{"formula": "VCr2Na3O6", "sg": "C2/m", "xc": "r2SCAN+U", "energy above the convex hull [meV per atom]": 4, "mass per unit volume [g/cm3]": 4.31}